DFT results

r2SCAN+rVV10 gives monoclinic La2SiO5(10-1)/monoclinic As2Te3(001) a work of separation (WoS) of 0.377 J m-2, a d_min (film–substrate) of 1.93 Å and an interface dipole potential step ΔV of -0.633 eV.
r2SCAN+rVV10 gives hexagonal BeO(10-10)/orthorhombic BaCO3(001), fit 3 a work of separation (WoS) of 0.423 J m-2, a d_min (film–substrate) of 1.70 Å and an interface dipole potential step ΔV of 1.36 eV.
r2SCAN+rVV10 gives orthorhombic LaGaO3(100)/cubic AlAs(110) a work of separation (WoS) of 1.96 J m-2, a d_min (film–substrate) of 1.82 Å and an interface dipole potential step ΔV of -2.19 eV.
r2SCAN+rVV10 gives monoclinic Sb2AsS2(20-1)/tetragonal SnO(001) a work of separation (WoS) of 0.339 J m-2, a d_min (film–substrate) of 3.44 Å and an interface dipole potential step ΔV of 0.278 eV.
r2SCAN+rVV10 predicts that cubic Bi2Ru2O7(110)/cubic YMg(110) has a work of separation (WoS) of 5.37 J m-2, a d_min (film–substrate) of 1.95 Å and a contact potential difference Φ(Bi2Ru2O7) − Φ(YMg) of 1.34 eV.
r2SCAN+rVV10 predicts that P4/nmm BiOF(001) on Ia-3 Lu2O3(100) has a work of separation (WoS) of 1.01 J m-2, a d_min (film–substrate) of 2.14 Å and an interface dipole potential step ΔV of -0.30 eV.
r2SCAN+rVV10 predicts that tetragonal TiAl(001)/monoclinic Ga4GeO8(20-1) (remark: this method failed a lab check: work of separation) has a work of separation (WoS) of 1.69 J m-2.
r2SCAN+rVV10 gives rhombohedral KErS2(0001)/tetragonal BaS3(101) a work of separation (WoS) of 0.60 J m-2, a d_min (film–substrate) of 3.00 Å and an interface dipole potential step ΔV of -3.03 eV.
r2SCAN+rVV10 predicts that hexagonal ZrB2(0001)/cubic CoSi2(111) has a work of separation (WoS) of 4.24 J m-2, a d_min (film–substrate) of 2.57 Å and a contact potential difference Φ(ZrB2) − Φ(CoSi2) of -0.55 eV.
r2SCAN+rVV10 gives cubic TmTl(100)/tetragonal AlInP2(001) [zincblende (100)] (remark: this method failed a lab check: work of separation) a work of separation (WoS) of 2.63 J m-2.
r2SCAN+rVV10 gives orthorhombic AgCuS(010)/cubic Si(110) a work of separation (WoS) of 1.91 J m-2, a d_min (film–substrate) of 2.14 Å and an interface dipole potential step ΔV of 0.26 eV.
r2SCAN+rVV10 predicts that Cmc21 WP2(010) on Fm-3m HoAs(100) has a work of separation (WoS) of 0.90 J m-2, a d_min (film–substrate) of 2.32 Å and a contact potential difference Φ(WP2) − Φ(HoAs) of 0.86 eV.
r2SCAN+rVV10 predicts that orthorhombic Pd7Se4(010)/tetragonal TiAl(110) has a work of separation (WoS) of 3.14 J m-2, a d_min (film–substrate) of 2.48 Å and a contact potential difference Φ(Pd7Se4) − Φ(TiAl) of 0.932 eV.
r2SCAN+rVV10 predicts that cubic ThP(100)/cubic Cr(100) has a work of separation (WoS) of 2.27 J m-2, a d_min (film–substrate) of 2.49 Å and a contact potential difference Φ(ThP) − Φ(Cr) of -0.93 eV.
r2SCAN+rVV10 predicts that cubic LiGa(110)/trigonal CuScS2(11-20) (remark: this method failed a lab check: work of separation) has a work of separation (WoS) of 1.17 J m-2.
r2SCAN+rVV10 gives cubic ScPtSb(110)/cubic KF(100) a work of separation (WoS) of 0.630 J m-2, a d_min (film–substrate) of 2.03 Å and an interface dipole potential step ΔV of 3.74 eV.
r2SCAN+rVV10 gives hexagonal Y5Si3(10-10)/orthorhombic BaPd(010) a work of separation (WoS) of 1.28 J m-2, a d_min (film–substrate) of 2.83 Å and a contact potential difference Φ(Y5Si3) − Φ(BaPd) of 0.85 eV.
r2SCAN+rVV10 gives F-43m CdSe(110) on P63/mmc AgAlO2(10-10) a work of separation (WoS) of 0.62 J m-2, a d_min (film–substrate) of 2.16 Å and an interface dipole potential step ΔV of 0.45 eV.
r2SCAN+rVV10 predicts that cubic ZrRu(111)/tetragonal Zr2Ni(110) has a work of separation (WoS) of 5.02 J m-2, a d_min (film–substrate) of 2.35 Å and a contact potential difference Φ(ZrRu) − Φ(Zr2Ni) of 0.511 eV.
r2SCAN+rVV10 gives hexagonal La(0001)/hexagonal Zr(0001) a work of separation (WoS) of 2.47 J m-2, a d_min (film–substrate) of 3.08 Å and a contact potential difference Φ(La) − Φ(Zr) of -1.00 eV.
r2SCAN+rVV10 predicts that Fm-3m PbSe(100) on P-4m2 InGaSb2(100) [zincblende (110)] has a work of separation (WoS) of 0.514 J m-2 and a d_min (film–substrate) of 2.78 Å.
r2SCAN+rVV10 predicts that Cmcm SrSn(010) on P63/mmc Nb2AlC(0001) has a work of separation (WoS) of 1.83 J m-2, a d_min (film–substrate) of 2.75 Å and a contact potential difference Φ(SrSn) − Φ(Nb2AlC) of -2.70 eV.
r2SCAN+rVV10 gives cubic NiSi2(110)/hexagonal TiB2(0001) a work of separation (WoS) of 4.60 J m-2, a d_min (film–substrate) of 2.42 Å and a contact potential difference Φ(NiSi2) − Φ(TiB2) of -0.22 eV.
r2SCAN+rVV10 predicts that tetragonal Nb4O5(100)/cubic LaAlO3(110) (remark: this method failed a lab check: work of separation) has a work of separation (WoS) of 2.14 J m-2.